Q: What does r²SCAN's bands fitted to HSE06's (with spin-orbit coupling) give for Ru2GeSi (space group No. 4) (temperature: 600, bands: hse06, carriers: holes, doping: 19)?
A: The input bandgap (HSE06+SOC) is 0.53 eV.

Task: estimate the r²SCAN's bands fitted to HSE06's (with spin-orbit coupling) result for In4S3 (space group No. 58) (temperature: 600, bands: hse06, carriers: electrons, doping: 19).
Answer: input bandgap (HSE06+SOC) 1.13 eV

Task: estimate the r²SCAN's bands fitted to HSE06's (with spin-orbit coupling) result for RbSnSb (space group No. 186) (temperature: 600, bands: hse06, carriers: electrons, doping: 19).
Answer: input bandgap (HSE06+SOC) 0.50 eV

Q: What does r²SCAN's bands fitted to HSE06's (with spin-orbit coupling) give for o-trizirconium tetranitride?
A: The input bandgap (HSE06+SOC) is 2.00 eV.

Task: estimate the r²SCAN's bands fitted to HSE06's (with spin-orbit coupling) result for wurtsalt ZnZrN2 (space group No. 156).
Answer: input bandgap (HSE06+SOC) 3.22 eV

Task: estimate the r²SCAN's bands fitted to HSE06's (with spin-orbit coupling) result for half-Heusler VCoSn (space group No. 216) (temperature: 300, bands: hse06, carriers: holes, doping: 19).
Answer: input bandgap (HSE06+SOC) 1.31 eV

Task: estimate the r²SCAN's bands fitted to HSE06's (with spin-orbit coupling) result for BiInSnGeTe6 (space group No. 146) (temperature: 900, bands: hse06, carriers: electrons, doping: 19).
Answer: input bandgap (HSE06+SOC) 0.95 eV

Q: What does r²SCAN's bands fitted to HSE06's (with spin-orbit coupling) give for Na6LaSb3 (space group No. 166) (temperature: 900, bands: hse06, carriers: electrons, doping: 19)?
A: The input bandgap (HSE06+SOC) is 0.93 eV.

Q: What does r²SCAN's bands fitted to HSE06's (with spin-orbit coupling) give for InGaTe3Se2 (space group No. 8) (temperature: 300, bands: hse06, carriers: electrons, doping: 19)?
A: The input bandgap (HSE06+SOC) is 0.95 eV.